Calculated properties

Task: estimate the MN15-L result for trigonal NaMgSbI6 [#149].
Answer: average electron effective mass 0.79 m0

Task: estimate the r2SCAN result for PbBiO2Cl [Cmcm] (at 300 K).
Answer: median heat-carrier MFP 12 nm, median group velocity of heat-carrying phonons 1.7 km s⁻¹ and κ-weighted median phonon relaxation time 8.6 ps

Q: What does r2SCAN give for monoclinic Sr8PtAg2 [#12]?
A: The minimum Sr–Pt interatomic distance is 2.96 Å and the minimum Sr–Ag interatomic distance is 3.23 Å.

Task: estimate the r2SCAN+rVV10 result for orthorhombic HfGeS4 [#36] (at a temperature of 600 K).
Answer: intragranular κ_lat along the a axis (grain size 100 nm) 8.1 W m⁻¹ K⁻¹, lattice contribution to the thermal conductivity along b within one grain of size 100 nm 0.45 W m⁻¹ K⁻¹ and c-axis lattice thermal conductivity of a single 100 nm grain 1.6 W m⁻¹ K⁻¹

Q: What does HSE06 give for the hydrogen-titanium pair (H(i)–Ti(Al)) in w-aluminum nitride?
A: The binding energy of the complex for Ti(Al)^{+} + H(i)^{+} -> (Ti(Al)-H(i))^{2+} (positive if bound) is -0.59 eV, the binding energy of the complex for Ti(Al)^{+} + H(i)^{-} -> (Ti(Al)-H(i))^{0} (positive if bound) is 1.33 eV, the binding energy of the complex for Ti(Al)^{0} + H(i)^{-} -> (Ti(Al)-H(i))^{-} (positive if bound) is 0.72 eV and the binding energy of the complex for Ti(Al)^{-} + H(i)^{-} -> (Ti(Al)-H(i))^{2-} (positive if bound) is 0.09 eV.

Q: What does LDA give for tetragonal Hf2PdIn [#123]?
A: The volume per atom is 18.4 Å³ per atom.

Task: estimate the r2SCAN+rVV10 result for rhombohedral Tl4YNp3Se8 [#166].
Answer: volume per atom 29.7 Å³ per atom

Task: estimate the r2SCAN result for NbCuGa2 [P4/mmm].
Answer: imaginary part of the dielectric constant due to interband transitions at 3 eV 17 and imaginary part of the dielectric constant due to interband transitions at 5 eV 14

Task: estimate the r2SCAN result for monoclinic Ti5Rh6Ge [#10].
Answer: Ti 3d partial density of states at the Fermi level per eV per Ti atom 0.47, Rh 4d partial density of states at the Fermi level per eV per Rh atom 0.18, Ge 4s partial density of states at the Fermi level per eV per Ge atom 0.005 and Ge 4p partial density of states at the Fermi level per eV per Ge atom 0.16

Task: estimate the HSE06 result for orthorhombic Ba3Ti2O7 [#42].
Answer: calculated bandgap 3.89 eV

Task: estimate the r2SCAN result for orthorhombic MgNb3N4 [#65].
Answer: incompressibility 284 GPa

Q: What does r2SCAN give for cubic RhCu3 [#221]?
A: The Rh 4d partial density of states at the Fermi level per eV per Rh atom is 1.36 and the Cu 3d partial density of states at the Fermi level per eV per Cu atom is 0.31.

Task: estimate the r2SCAN+rVV10 result for Cs4Au6S5 [P31m].
Answer: one-dimensional rms displacement of Cs atoms at 298 K 0.181 Å, one-dimensional rms displacement of Au atoms at 298 K 0.163 Å and one-dimensional rms displacement of S atoms at 298 K 0.181 Å

Task: estimate the r2SCAN result for HfCoRhIn [F-43m].
Answer: plasma frequency 3.58 eV, √⟨v_F²⟩ 5.20 ×10⁵ m/s and product of electrical resistivity ρ and carrier mean free path λ 20.3 ×10⁻¹⁶ Ω m²

Task: estimate the r2SCAN result for tetragonal Th4NpS10 [#87].
Answer: in-plane (ab) hole effective mass 2.9 m0 and c-axis hole mass m_h,c 1.2 m0

Q: What does r2SCAN give for trigonal Sc2SeO6 [#150]?
A: The one-dimensional rms displacement of Sc atoms at 298 K is 0.067 Å, the one-dimensional rms displacement of Se atoms at 298 K is 0.057 Å and the one-dimensional rms displacement of O atoms at 298 K is 0.078 Å.

Task: estimate the r2SCAN result for TiW3Si2C6 [P3m1] (remark: doubtful: the average over energy may be far from the value at the Fermi level itself, and can even change the other way).
Answer: N(E) within ~0.4 eV of E_F 0.371 states/eV per atom

Q: What does r2SCAN give for an orthorhombic BiSc6S4(001) slab [#63] (outermost layer BiSc, subsurface Sc)?
A: The vacuum work function is 3.18 eV.

Q: What does r2SCAN give for triclinic Ag2Zn6Ga3 [#2]?
A: The calculated bandgap is 0.00 eV.

Q: What does HSE06 give for monoclinic vanadium tetraphosphide (VP4) [#12]?
A: The calculated bandgap is 0.00 eV.

Task: estimate the HSE06 result for monoclinic TlWBr6 [#15].
Answer: largest sphere-integrated W moment magnitude 0.66 μB

Q: What does optB86b-vdW give for orthorhombic CdSiAsP [#24]?
A: The volume per atom is 22.8 Å³ per atom.

Q: What does r2SCAN give for tetragonal CeMnGe [#129]?
A: The density of states at the Fermi level is 0.32 per eV per atom.

Task: estimate the r2SCAN + spin-orbit coupling result for triclinic C32H30N10O4S2 [#2].
Answer: r2SCAN+SOC band gap 2.19 eV

Q: What does r2SCAN give for Sr3Ir2Sn4 [C2/m]?
A: The imaginary part of the dielectric constant due to interband transitions at 3 eV is 11 and the imaginary part of the dielectric constant due to interband transitions at 5 eV is 6.7.

Task: estimate the r2SCAN result for orthorhombic Ca3Ag2In9 [#71].
Answer: R(450 nm) 66 %, R(550 nm) 65 %, R(633 nm) 65 % and R(650 nm) 65 %

Task: estimate the HISS result for monoclinic MgZn3S2Te2 [#5].
Answer: calculated bandgap 3.10 eV

Q: What does r2SCAN give for Ba2Lu2O5 [P4/mmm]?
A: The second-order elastic constant C11 is 155 GPa, the second-order elastic constant C12 is 145 GPa, the second-order elastic constant C13 is 61.3 GPa, the second-order elastic constant C33 is 135 GPa, the second-order elastic constant C44 is 41.9 GPa and the second-order elastic constant C66 is 82.2 GPa.

Task: estimate the r2SCAN+rVV10 result for LiF(100) (Fm-3m) with a Cu2ZnGeTe4(001) (I-4) overlayer.
Answer: separation work 0.219 J/m^2, minimum atom–atom distance between film and substrate 2.39 Å and interface dipole 0.926 eV

Task: estimate the r2SCAN result for a neutral In vacancy (site 1 of 6) in In6AlP5Sb2 [R3m] (42-atom cell).
Answer: maximum local spin moment 0.082 μB

Q: What does r2SCAN+U+rVV10 give for trigonal Mn2IBr3 [#164]?
A: The principal EFG component V_zz at the I site is 1.20 ×10²¹ V/m², the I quadrupolar asymmetry parameter η_Q is 0.00, the I quadrupolar coupling magnitude is 19.9 MHz, the highest zero-field quadrupole resonance frequency of the I nuclei is 5.97 MHz, the principal EFG component V_zz at the Br site is -4.41 ×10²¹ V/m² and the Br quadrupolar asymmetry parameter η_Q is 0.48.

Q: What does r2SCAN give for a tetragonal Cu2HgO4(105) slab [#141] (outermost layer O, subsurface HgO (out of HgO3), 2 Cu (out of 3 Cu) and HgO3)?
A: The vacuum work function is 6.08 eV.